orthorhombic NaH₂SI (Pmma) | r²SCAN+rVV10 | mh* (DOS) 3.7 m_0 | effective valence band density of states (300 K) 1.8e+20 per cm³ | energy offset between the first and second valence bands 0.00 eV
MoSi2-type OsAl₂, conduction electrons | HSE06+SOC | thermopower at 300 K for a doping level of 1e+18 cm⁻³ -566 μV K⁻¹ | thermopower at 300 K for a doping level of 1e+19 cm⁻³ -370 μV K⁻¹ | thermopower at 300 K for a doping level of 1e+20 cm⁻³ -189 μV K⁻¹ | thermopower at 300 K for a doping level of 1e+21 cm⁻³ -85 μV K⁻¹
ZrNBr on BiClTe | r²SCAN+rVV10 | Eb 11.82 meV/Å² | d_int 3.633 Å | interfacial dipole -0.064 eV
trigonal BaSrSc₄O₈ (P3̄1m) | DFT-HSE06 | density 3.773 g/cm3 | average nearest-neighbor distance 2.080 Å | unit cell dimension a 5.788 Å | lattice constant c 8.081 Å | mean bond length between the Sc site and its 4 nearest neighbours 1.975 Å
hexagonal indium(III) phosphite (P6₃/m) | DFT-HSE06 | calculated direct band gap 6.70 eV | calculated band gap in the presence of spin-orbit coupling 6.61 eV
Sr6YAl(BO3)6 (R-3), B vacancy | r²SCAN with HSE06 band edges | zero-phonon line energy E_ZPL for capture of an electron by the defect with charge -2 3.56 eV | Franck-Condon shift dFC for capture of an electron by a center of charge -2 1.38 eV | average phonon energy ⟨ħω⟩ for electron trapping at a defect of charge -2 50 meV | lower limit of the Huang-Rhys parameter for electron capture at q = -2 27.4 | classical nonradiative multiphonon (NMP) barrier for electron capture in charge state -2 0.86 eV | free-to-bound emission peak (radiative electron capture, initial q = -2) 2.18 eV
tetragonal MgZrCoRh (P4mm) | DFT-r2SCAN | plasma frequency 2.40 eV | root mean square (RMS) electron velocity on the Fermi surface 3.04 ×10⁵ m/s | electrical resistivity times electron MFP 28.7 ×10⁻¹⁶ Ω m² | smallest intraband plasma frequency 1.53 eV | maximum plasma frequency 2.73 eV | ρ0λ along the best axis 22.5 ×10⁻¹⁶ Ω m²
triclinic BaAu₂GeSe₃S (P1) | DFT-HSE06 | calculated VBM–CBM gap 1.2 eV
brownmillerite-type C2A(110) surface, top layer a half layer of Al, then CaO, from the bulk band edges | DFT-HSE06 | surface EA -0.5 eV
tetragonal SrIrPtAl₂ (P4/nmm) | DFT-r2SCAN | stiffness coefficient c11 175 GPa | stiffness coefficient c12 73.8 GPa | stiffness coefficient c13 85.4 GPa | stiffness coefficient c33 151 GPa | stiffness coefficient c44 44.7 GPa | stiffness coefficient c66 47.6 GPa
monoclinic MnFe₂PtNi₂ (C2/m) | DFT-PBEsol | total magnetic moment per atom 1.6 μ_B/atom
cubic LiPtAl₂ (Fm3̄m), spin-orbit: if heavy | the Boltzmann equation for a metal (on r²SCAN's electron-phonon coupling, with PBEsol's spin-orbit correction) | intrinsic (phonon-limited) resistivity ρe-ph at T = 300 K (r²SCAN plus SOC correction, if any) 6.80 μΩ cm | minimum over directions of the phonon-limited resistivity ρ at 300 K (r2SCAN, with SOC correction if any) 6.80 μΩ cm | maximum-to-minimum directional resistivity ratio from r2SCAN with any spin-orbit coupling correction 1.00 | electron mean free path λ at 300 K (r2SCAN, with any SOC correction) 18.6 nm | Drude transport lifetime τtr at T = 300 K 16.1 fs | line resistivity at 8 nm linewidth and 300 K (square cross-section, r2SCAN with any spin-orbit coupling correction) 18.2 μΩ cm
rhombohedral Pd₂AuSn₄ (R3̄m) | DFT-r2SCAN | D(EF) 0.34 per eV per atom
tetragonal HfH₂ (112)/tetragonal MoO₂ (001) stack | r²SCAN+rVV10 | work of separation (WoS) 3.31 J m⁻² | shortest film–substrate distance 1.85 Å | Φ(HfH₂) − Φ(MoO₂) -0.851 eV
LiTl3Ce2S6 (C2/m) | r²SCAN+rVV10 | hole effective mass at 3° from the c* axis 0.51 m_0 | hole band mass in a direction inclined at 3° to [100] 1.6 m_0 | hole effective mass along b 1.7 m_0
orthorhombic MgZr₆Al (Amm2) | DFT-PBEsol | average DOS within approximately ±0.4 eV of the Fermi level 0.907 states/eV per atom | E − E(P4/mmm ordering) -1.979 meV atom⁻¹
triclinic Rb₄H₄Te₂O₁₀·10H₂O (P1̄) | DFT-r2SCAN | stiffness coefficient c44 10.4 GPa | stiffness coefficient c55 15.6 GPa | stiffness coefficient c66 9.7 GPa | stiffness coefficient c14 0.2 GPa | stiffness coefficient c15 2.1 GPa | stiffness coefficient c16 -0.3 GPa
tetragonal AgIn₃Sb₂Te₂ (P4̄m2) | HSE06+SOC | intrinsic Saa(300 K) -368 μV K⁻¹ | intrinsic Saa(600 K) -183 μV K⁻¹ | intrinsic Saa(900 K) -132 μV K⁻¹ | intrinsic Seebeck coefficient along the c axis at 300 K -363 μV K⁻¹ | intrinsic Seebeck coefficient along the c axis at 600 K -188 μV K⁻¹ | intrinsic Seebeck coefficient along the c axis at 900 K -149 μV K⁻¹
orthorhombic ZrPd₄Pt₃ (Immm) | DFT-r2SCAN | CIE L* 85 | CIELAB a* (+ red, − green) -1 | yellowness (b*) 8 | C* (CIELAB color) 8
monoclinic Ba₅Au₂O₂ (C2/m) | r²SCAN+rVV10 | plasma frequency 1.92 eV | root mean square (RMS) electron velocity on the Fermi surface 3.08 ×10⁵ m/s | electrical resistivity times electron MFP 43.1 ×10⁻¹⁶ Ω m² | smallest intraband plasma frequency 1.84 eV | maximum plasma frequency 2.04 eV | ρ0λ along the best axis 39.7 ×10⁻¹⁶ Ω m²
orthorhombic Al₄Co (Cmmm) | PBEsol+DMFT | largest lasting magnetic moment of any d shell in the paramagnetic regime 0.101 μ_B | maximum short-time (τ = 0) d-shell moment 1.330 μ_B | m*/m_band 1.170
rhombohedral Cd₅ZnSSe₅ (R3), (0001)-plane biaxial strain: -1% | DFT-r2SCAN (remark: without LO-TO splitting) | highest optical phonon frequency at Γ 273 cm^-1
monoclinic Cu₂AuF₆ (C2/c) | DFT-HSE06 | highest Cu on-site moment magnitude within atom-centered spheres 0.79 μ_B | highest Au on-site moment magnitude within atom-centered spheres 0.60 μ_B
rhombohedral Mg₂ZnMoO₆ (R3) | r²SCAN shifted to the HSE06 gap | static index of refraction (electronic only) 2.10 | clamped-ion dielectric permittivity ε(∞) 4.40 | n(589 nm) 2.17 | long-wavelength birefringence 0.160 | birefringence at a wavelength of 589 nm 0.187 | Abbe number 19
triclinic Ag₂Zn₆Ga₃ (P1̄) | DFT-r2SCAN | closest Zn–Zn contact distance 2.59 Å | nearest-neighbour Zn–Ga distance 2.62 Å | nearest-neighbour Ag–Ga distance 2.64 Å
C10H19N2O5P (P-1) | DFT-HSE06 | calculated VBM–CBM gap 6.8 eV
CuGaAl (P4/nmm) | DFT-HSE06 | average DOS within approximately ±0.2 eV of the Fermi level 0.239 states/eV per atom
Ga5In3P8 (P3m1) | DFT-HSE06 | calculated VBM–CBM gap 1.5 eV
tetragonal Ga₄NPSbAs (I4̄) | DFT-PBEsol | lowest q = 0 optical phonon frequency ν_opt (minus sign if imaginary) 79.92 cm^-1
orthorhombic Li₂SrTa₂O₇ (Cmcm) | DFT-r2SCAN | band center of the strongest IR absorption 583 cm^-1 | infrared intensity IIR of the strongest IR-active phonon 2054 km/mol | summed IR intensity ΣI_IR 16031 km/mol | highest polar LO phonon frequency 921 cm^-1
TaMnB3 (Cmcm) | DFT-r2SCAN | modulus of the Mn atomic spin moment with SO coupling 2.24 μ_B
Sr₃Fe₃Nb₀.₈Sb₀.₂Si₂O₁₄ (P321), random solid solution | DFT-HSE06 | calculated VBM–CBM gap 4.1 eV